First-principles data

With derived from HSE06, and from the study of self-trapping (r2SCAN, with the carrier's self-interaction removed), with any spin-orbit correction, we obtain for Zn4GaAl5S12 [P1, triclinic] a calculated E_g (incl. any SOC shift) − STH level depth of 1.70 eV.
Calculations on Mn5Pt [Cmmm] with TM yield a DOS within ~0.2 eV of E_F of 1.243 states/eV per atom, a spin polarisation near the Fermi level of 12.91 % and a maximum site-projected spin moment of 1.596 μ_B.
Calculations on BaRh2(P2O7)2 [P-1] with DFT (r2SCAN) yield a CBM effective mass of 2.80 m_0.
With DFT (r2SCAN), we obtain for Na2Zn2O3 [P21/c, monoclinic] a bulk/shear modulus ratio of 2.41, a v_l of 5.50 km s⁻¹, a transverse acoustic velocity of 2.84 km s⁻¹, an average sound velocity of 3.18 km s⁻¹, a θ_D of 406 K and a κ_min of 1.1 W m⁻¹ K⁻¹.
With r2SCAN+rVV10 with HSE06 band edges, we obtain for PbI2 on MoO3 (remark: unreliable, as it has next to no gap; this method failed a lab check: barrier for holes) a valence band offset E_v(MoO3) − E_v(PbI2) of -2.388 eV.
Calculations on AgInP2Se6 [P-31c, trigonal] with r2SCAN+rVV10 yield a main component V_zz of the EFG tensor at Ag of -2.22 ×10²¹ V/m², a silver electric field gradient (EFG) asymmetry parameter of 0.00, a main component V_zz of the EFG tensor at In of -2.27 ×10²¹ V/m², an indium electric field gradient (EFG) asymmetry parameter of 0.00, a size of the In NMR quadrupolar coupling C_Q of 42.3 MHz and an In NQR frequency ν_NQR (highest line) of 7.05 MHz.
Calculations on Sr2Nb2O7 [Cmc21, orthorhombic] with HSE06, of the electrons alone, at long wavelengths yield an optical anisotropy Δn of 0.103 and an index of refraction (n) of 2.017. Measurements on it find a refractive index of 2.17 (at 589 nm, greatest principal value).
Calculations on Cd2Hg3S2Se3 [Cm, monoclinic] (-1.2% biaxial strain in the (100) plane) with Stillinger-Weber (force field) yield a cell volume per atom of 26.4 Å3/atom.
Calculations on an Al substitutional on Si (Al_Si) in Ga2Si2O7 [P21/c, monoclinic] with r2SCAN with HSE06 band edges yield a zero-phonon line (ZPL) for electron capture at q = 0 of 4.21 eV, a structural relaxation energy after a defect of charge 0 captures an electron of 1.41 eV, a mean phonon energy ħω for electron capture at q = 0 of 64 meV, a HR factor S, lower limit (e⁻ capture, charge state 0) of 21.9, a classical activation energy for non-radiative electron capture by a centre of charge 0 of 1.40 eV and an emission peak energy for radiative electron capture in charge state 0 of 2.81 eV.
With r2SCAN+rVV10, we obtain for KGaPo2 [I4/mcm, tetragonal] a size of the Ga NMR quadrupolar coupling C_Q of 3.15 MHz, a Ga NQR frequency ν_NQR (highest line) of 1.57 MHz, a main component V_zz of the EFG tensor at Po of -88.2 ×10²¹ V/m² and a polonium electric field gradient (EFG) asymmetry parameter of 0.41.
With DFT (r2SCAN), we obtain for Sr3IrO6 [R-3, rhombohedral] an absolute local spin moment on Ir including SOC of 1.13 μ_B and an absolute local spin moment on O including SOC of 0.16 μ_B.
With DFT (r2SCAN), we obtain for Hf4AgZn [P4/mmm, tetragonal] an Im ε_inter at ħω = 3 eV of 20 and an Im ε_inter at ħω = 5 eV of 7.4.
With DFT (PBEsol), we obtain for SrMgSi4 [P6/mmm, hexagonal] a calculated E_g of 0.00 eV.
With DFT (PBEsol), we obtain for Ag2Al2S3Te [C2, monoclinic] (-0.8% uniaxial strain along [001]) a cell volume per atom of 22.7 Å3/atom.
With DFT (r2SCAN), we obtain for Cr32N3 [P2/m, monoclinic] a net magnetization of 0.05 Bohr magnetons per atom.
Calculations on Yb(110) [Fm-3m] grown on W(110) [Im-3m] with r2SCAN+rVV10 yield an interface separation energy of 2.73 J/m^2, a d_min (film–substrate) of 2.74 angstrom and a contact potential V_c of -2.18 eV.
Calculations on C28H22N2O18Sm2 [P-1] with r2SCAN+rVV10 yield a C24 of -4.6 GPa, a C25 of 7.4 GPa, a C26 of 0.4 GPa, a C34 of -18.0 GPa, a C35 of 27.2 GPa and a C36 of -12.2 GPa.
With CHGNet 0.3.0 (machine-learned potential), we obtain for ScV2 [P6/mmm, hexagonal] (+2% biaxial strain in the (0001) plane) a cell volume per atom of 17.4 Å3/atom.
With DFT (r2SCAN), we obtain for IrAsS [Pmn21, orthorhombic] an incompressibility of 173 GPa.
With BEEF-vdW, we obtain for elpasolite Cs2AgInCl6 a formation enthalpy of -1.56 eV per atom.
Calculations on a Cl substitutional on O (Cl_O) in melt-quenched amorphous Al0.25Hf0.125O0.625 (mean over sites) with DFT (r2SCAN) (remark: the same calculation in HSE06 failed its lab check; a learned potential made the glass) yield a transition level ε(+1/0) measured from the VBM of 3.92 eV, a transition level ε(0/-1) measured from the VBM of 3.74 eV and a transition level ε(+1/-1) measured from the VBM of 3.83 eV.
With DFT (r2SCAN), we obtain for Sr3PdIn3Sn2 [P-62m, hexagonal] a C11 of 76.3 GPa, a C12 of 29.5 GPa, a C13 of 28.9 GPa, a C33 of 82.1 GPa and a C44 of 39.0 GPa.
Calculations on NaPuMoO4(SeO4) [I-4, tetragonal] with r2SCAN+U yield a formation enthalpy of -2.08 eV per atom.
With DFT (r2SCAN), we obtain for PrRe4B4 (130) [P42/n, tetragonal] a specific surface energy of 2.18 J/m^2.
With DFT (r2SCAN), we obtain for V5FeSi2 [P-4m2, tetragonal] a d_NN(V–V) of 2.30 angstrom, a distance between the nearest vanadium and iron atoms of 2.32 angstrom and a distance between the nearest vanadium and silicon atoms of 2.57 angstrom.
Calculations on weberite-type Gd3NbO7 [Cmcm, orthorhombic] with DFT (r2SCAN) yield a m*_h,a of 1.1 m_0, a b-axis hole effective mass of 3.1 m_0 and a c-axis hole effective mass of 3.8 m_0.
Calculations on YNiIrSi2 [I-4m2, tetragonal] with DFT (r2SCAN) yield a mean net atomic charge of Y from Bader analysis of 1.75 e, a mean net atomic charge of Ni from Bader analysis of -0.29 e, a mean net atomic charge of Ir from Bader analysis of -2.07 e and a mean net atomic charge of Si from Bader analysis of 0.30 e.
With DFT (r2SCAN), we obtain for Sr2RuNbO6 [I4/m] (at 300 K) a κ_lat of 4.5 W m⁻¹ K⁻¹, a κ_L (isotopically pure) of 4.5 W m⁻¹ K⁻¹, a polycrystalline lattice thermal conductivity (100 nm grain size) of 3.9 W m⁻¹ K⁻¹, a thermal diffusivity of the lattice of 1.7 mm²/s, a C_V per unit volume of 2.66 MJ/(m³ K) and a heat-capacity-weighted anharmonic phonon linewidth as a percentage of frequency of 2.8.
Calculations on K2NiF4-type Sr2FeO4 with Meep, on r2SCAN yield a wire grid polarizer contrast ratio at 365 nm of 9.4 dB and a wire-grid polarizer transmittance at 365 nm of 58 %.
Calculations on CuHg2GaS4 [I-4, tetragonal] with r2SCAN+D3(BJ)-ATM (remark: doubtful: the gap is so narrow that the bands may be inverted) yield a CBM effective mass of 0.04 m_0.
Calculations on Ba2Rh3PdSn4 [P-4m2] with DFT (r2SCAN) (remark: metallic, and in good metals electrons carry most of the heat) yield a κ_min of 0.43 W m⁻¹ K⁻¹.
Calculations on ScZrAs2 [R-3m, rhombohedral] with DFT (r2SCAN) yield a DOS at E_F of 0.43 per eV per atom.